Simulation summary

Calculations on cubic Fe8CN (space group Fm-3m, No. 225) with DFT (r2SCAN) (remark: another spin order may be lower) yield a total magnetic moment of 21.59 μB/formula unit.

Calculations on tetragonal ThPbTe (space group I4/mmm, No. 139) with r2SCAN+rVV10 yield a magnetic moment of 0.00 μB per formula unit.

Calculations on Cu2SiP2 (space group I-42d) with HSEsol yield a net moment per formula unit of 0.00 μB.

Calculations on hexagonal VW3Se8 (space group P-6m2, No. 187) with HSE06+D3(BJ) yield a magnetic moment of 1.00 μB/formula unit.

With r2SCAN+rVV10, we obtain for orthorhombic lead dioxide (space group Pnma, No. 62) a magnetic moment of 0.00 μB/formula unit.

With DFT (r2SCAN), we obtain for tetragonal Fe2YBaO5 (space group P4/mmm, No. 123) (remark: other calculations of this phase find no net moment) a net magnetic moment of 8.81 μB/formula unit.

With r2SCAN+rVV10, we obtain for TaNi2SbTe2 (space group P21/m) a total spin moment per formula unit of 0.00 μB.

Calculations on VO2F (space group Cc) with DFT (r2SCAN) yield a net magnetic moment of 0.00 μB/formula unit.

Calculations on Cs3In2As3 (space group Cmme) with DFT (r2SCAN) yield a net moment per formula unit of 0.00 μB.

Calculations on trigonal PdCoSrO6 (space group P-31c, No. 163) with DFT (PBEsol) (remark: another spin order may be lower) yield a total magnetic moment of 2.97 μB/formula unit.

Calculations on monoclinic NiV3P2 (space group Pm, No. 6) with DFT (r2SCAN) yield a total spin moment of 0.00 μB per formula unit.

With DFT (PBE), we obtain for cubic zinc chromite (space group Fd-3m, No. 227) (remark: in its own antiferromagnetic order) a total spin moment of 0.00 μB per formula unit.